Task: estimate the r²SCAN+rVV10 result for MgZr₂N₂I₄ (C2/m).
Answer: magnetic moment per formula unit 0.00 μB

Task: estimate the r²SCAN+U result for CrNbF₆ (P1̄).
Answer: magnetic moment per formula unit 5.00 μB

Task: estimate the r²SCAN+rVV10 result for ScZr₂Po₆ (P3̄1m).
Answer: magnetic moment per formula unit 0.00 μB

Q: What does rSCAN give for CoAg3 (P-6m2) (remark: another spin order may be lower)?
A: The magnetic moment per formula unit is 1.90 μB.